First-principles data

Calculations on Pb3I4Br2 in R-3m with HSE06 yield a calculated least direct gap of 2.96 eV.
With HSE06, we obtain for LuSeF in P4/nmm a calculated least direct gap of 1.96 eV.